Simulation summary

Within SOGGA, AlIn2 (No. 123) is found to have a conventional cell volume (3 atoms) of 69.05 Å³.
V3P2 (P4/m) was studied in r2SCAN meta-GGA, where its conventional cell volume (Z = 4) equals 262.8 Å³.
TaVSi2 (No. 25) was studied in MACE-MPA-0 (machine-learned potential) (remark: doubtful: it relaxed to a cell whose proportions differ from the given one's by over 8%), where its conventional cell volume (Z = 1) equals 58.60 Å³ and its volume per atom equals 14.65 Å³.
NbLuO4 (No. 141) was studied in r2SCAN meta-GGA, where its conventional cell volume equals 338.0 Å³ and its number of formula units Z equals 4.
MnScHf2N4 (P4/mmm) was studied in r2SCAN meta-GGA, where its conventional cell volume equals 89.52 Å³ and its number of atoms in the cell equals 8.
Cd2Zn4SeS5 (P1) was studied in DFT (PBEsol), where its conventional cell volume equals 256.8 Å³ and its number of formula units Z equals 1.
Within r2SCAN meta-GGA, AlGa4Cu3 (No. 166) is found to have a conventional cell volume (hexagonal axes, Z = 3) of 363.6 Å³.
Within DFT (PBE), VTa2HfSi4 (No. 25) is found to have a conventional cell volume of 127.4 Å³ and a number of atoms in the cell of 8.
InHgTlCl6 (No. 149) was studied in PET-MAD-S 1.6 (machine-learned potential), where its conventional cell volume equals 282.3 Å³ and its number of formula units Z equals 1.
Within r2SCAN meta-GGA, Cu4SrO3 (No. 12) is found to have a conventional cell volume of 459.8 Å³ and a number of formula units Z of 4.
TaHf3C4 (No. 221) was studied in DFT-LDA, where its conventional cell volume equals 93.18 Å³, its number of formula units Z equals 1 and its volume per atom equals 11.65 Å³.
Within r2SCAN meta-GGA, AlFe2Ge (No. 123) is found to have a conventional cell volume (Z = 1) of 49.12 Å³.
Within DFT (PBEsol), MnMgSe2 (No. 123) (remark: not the ground state) is found to have a conventional cell volume (Z = 3) of 233.4 Å³.
Zr4Zn2O (C2/m) was studied in r2SCAN meta-GGA, where its conventional cell volume (14 atoms) equals 245.7 Å³.
Ti2Nb2CN3 (No. 6) was studied in r2SCAN+D3(BJ)-ATM, where its conventional cell volume (Z = 1) equals 83.49 Å³.
Ti6N (P-31m) was studied in r2SCAN meta-GGA, where its conventional cell volume equals 107.7 Å³ and its number of formula units Z equals 1.
Within HSE06 hybrid DFT, In2Pd5Mg (No. 139) is found to have a conventional cell volume of 263.2 Å³ and a number of formula units Z of 2.
RuScLa (No. 129) was studied in r2SCAN meta-GGA, where its conventional cell volume (6 atoms) equals 140.5 Å³ and its volume per atom equals 23.42 Å³.
C3H3BrN2Se3 (No. 11) was studied in MACE-MPA-0+D3(BJ) (machine-learned potential) (remark: doubtful: it relaxed to a cell whose proportions differ from the given one's by over 8%), where its conventional cell volume (Z = 2) equals 423.2 Å³.
Within B3LYP, Sc2Pt2O7 (No. 227) is found to have a conventional cell volume (88 atoms) of 978.6 Å³.
Within r2SCAN meta-GGA, BeFe2 (No. 140) is found to have a conventional cell volume of 122.5 Å³ and a number of formula units Z of 4.
Within DFT (PBE), CaRbI3 (No. 62) is found to have a conventional cell volume of 882.4 Å³, a number of formula units Z of 4 and a volume per atom of 44.12 Å³.
Within r2SCAN+D3(BJ), SbSe2 (P-1) is found to have a conventional cell volume of 169.5 Å³, a number of atoms in the cell of 6 and a volume per atom of 28.24 Å³.
Ag2SiTe3 (No. 9) was studied in r2SCAN meta-GGA, where its conventional cell volume equals 728.4 Å³ and its number of formula units Z equals 4.